BeFrHBr₂ (P2₁2₁2₁, No. 19) by HSE06+D3 -> theoretical least direct gap 5.94 eV, theoretical band gap with spin-orbit coupling 5.78 eV, density 4.76 g/cm³, energy above competing phases 34 meV/atom
RbLuSe2 (P63/mmc) by HSE06 hybrid DFT -> theoretical least direct gap 3.61 eV
NaBi(BO3)2 (R-3) by HSE06 hybrid DFT -> theoretical least direct gap 3.65 eV
lithium calcium silicate (Cm, No. 8) by DFT (PBEsol) -> theoretical least direct gap 5.20 eV
BeZnSi₂O₆ (C222, No. 21) by r2SCAN meta-GGA -> theoretical least direct gap 4.90 eV
thallium metavanadate (Pbcm, No. 57) by HSE06+D3 -> theoretical least direct gap 4.48 eV, density 5.87 g/cm³; vs experiment: density 6.09 g/cm³ (290 K)
Hg2Mo2O7 (P-1) by HSE06 hybrid DFT -> theoretical least direct gap 2.67 eV
MoTaBa₂O₆ (P6₃/mmc, No. 194) by r2SCAN meta-GGA -> theoretical least direct gap 0.84 eV